First-principles data

Crystal & Space group & Functional & Result \\
\hline
TmRhIn & P-62m & GGA-PBE & unit cell volume 188.2 Å³; number of atoms in the cell 9 \\
Al$_2$Rh$_2$La & P4/nmm, tetragonal & r²SCAN & cell volume V 188.6 Å³; number of atoms in the cell 10; volume per atom 18.86 Å³ \\
HgAg$_2$GeSe$_3$Te & Cm, monoclinic & HSE & volume of the conventional unit cell (Z = 2) 449.2 Å³ \\
vysotskite (PdS) & P42/m & SCAN & unit cell volume 276.0 Å³; number of atoms in the cell 16; volume per atom 17.25 Å³ \\
B2CS & I-42d & SevenNet-0 (machine-learned potential) & cell volume (16 atoms) 139.8 Å³ \\
MgSnSe$_2$ & Pmmn, orthorhombic & rev-vdW-DF2 & unit cell volume 226.3 Å³; number of atoms in the cell 8 \\
GaReSi & P4/nmm, tetragonal & HISS & cell volume V (Z = 2) 80.16 Å³ \\
Ga$_2$IrEu & Cmcm, orthorhombic & r²SCAN & volume of the unit cell (16 atoms) 320.6 Å³ \\